Computed values

1. Li2Mn3Si2O8 in P1: r²SCAN+U cell volume 557.6 Å³, number of atoms in the cell 45
2. SnGeSi2O8 in Cmmm: PBEsol unit-cell volume 222.8 Å³, number of atoms in the cell 24
3. GeSi5 in Imm2, orthorhombic: Tersoff (force field) unit cell volume 245.2 Å³, number of atoms in the cell 12, volume per atom 20.44 Å³
4. C3NbTa2 in P-3m1, trigonal: SevenNet-0 (machine-learned potential) unit cell volume (6 atoms) 67.95 Å³
5. WC-type TaC in P-6m2: PBEsol cell volume V 22.63 Å³, number of atoms in the cell 2
6. (C2H10N2)(Br2)Br2 in C2/m, monoclinic: r²SCAN+rVV10 unit cell volume 474.5 Å³, number of atoms in the cell 36, volume per atom 13.18 Å³
7. C2InSZr4 in P-6m2, hexagonal: r2SCAN unit cell volume (Z = 1) 135.7 Å³
8. Mo2C in Pnnm: r2SCAN unit-cell volume 74.34 Å³, number of atoms in the cell 6, volume per atom 12.39 Å³
9. m-HfO2: PET-OMAD-S (machine-learned potential) cell volume (Z = 4) 135.9 Å³
10. AlGa6N8Sc in P-42m, tetragonal: r2SCAN volume of the unit cell 185.7 Å³, number of atoms in the cell 16
11. Co3MoTi4 in P4/mmm, tetragonal: r2SCAN unit cell volume (Z = 1) 110.6 Å³
12. Ir2Sn3 in P63/mmc, hexagonal: PBEsol unit cell volume (Z = 2) 204.1 Å³, volume per atom 20.41 Å³
13. Ge2MgPt7 in I4/mmm, tetragonal: r2SCAN volume of the unit cell (Z = 2) 320.8 Å³
14. AsAu in Cmcm, orthorhombic: r2SCAN volume of the conventional unit cell (Z = 4) 172.8 Å³
15. Hf2Se6Ta in C2/m, monoclinic: rVV10 unit cell volume 453.4 Å³, number of formula units Z 2
16. AcCl2O2Y in Ima2, orthorhombic: r2SCAN unit cell volume (Z = 4) 473.3 Å³
17. O11Si2V4 in P1, triclinic: PBE+U volume of the conventional unit cell (17 atoms) 181.4 Å³, volume per atom 10.67 Å³
18. HgWO4 in C2/c: r2SCAN unit cell volume (24 atoms) 328.1 Å³
19. Na2GaBO4 in P-1: r2SCAN volume of the unit cell 350.4 Å³, number of formula units Z 4
20. delta-NTi: WC unit cell volume (8 atoms) 74.75 Å³
21. CSc8Si5 in I-4, tetragonal: r²SCAN+D3(BJ) conventional cell volume (Z = 2) 512.1 Å³
22. AuTa3 in P4/mmm, tetragonal: MS2 unit cell volume (Z = 1) 69.48 Å³
23. B3CMn4 in Pm, monoclinic: r2SCAN unit-cell volume (8 atoms) 65.92 Å³
24. GeTa5 in Cmmm, orthorhombic: r2SCAN cell volume V (12 atoms) 210.1 Å³
25. BaMg2Sb4Sr3 in Cm, monoclinic: PBEsol unit cell volume 685.9 Å³, number of formula units Z 2
26. Hf2NiPdSi2 in R3m, rhombohedral: LAK volume of the unit cell (hexagonal axes) 316.3 Å³, number of atoms in the cell 18
27. Ba2O6SbTa in P4/mmm, tetragonal: PBEsol unit-cell volume (Z = 1) 148.9 Å³, volume per atom 14.89 Å³
28. AlGaSe2 in Cm, monoclinic: HSE06+D3 volume of the conventional unit cell 606.9 Å³, number of atoms in the cell 24
29. CN2Nb2W2 in Imm2, orthorhombic: r2SCAN volume of the conventional unit cell (Z = 2) 162.1 Å³, volume per atom 11.58 Å³
30. FeIn2Ni9 in P4/mmm, tetragonal: r2SCAN unit cell volume (Z = 1) 144.7 Å³, volume per atom 12.06 Å³
31. C16H15BrN2OS2 in P-1, triclinic: r²SCAN+rVV10 volume of the conventional unit cell 777.0 Å³, number of formula units Z 2
32. SnF4 in I4/mmm: optB88-vdW unit-cell volume (Z = 2) 133.8 Å³